{"compound": "Ru₂AlSi", "space_group": "#123", "method": "PET-OMAD-S (machine-learned potential)", "remark": "doubtful: the cell and its end members may not have kept one structure", "excess enthalpy over a mechanical mixture of Pm-3m RuAl and Pm-3m RuSi [meV per atom]": -62.80}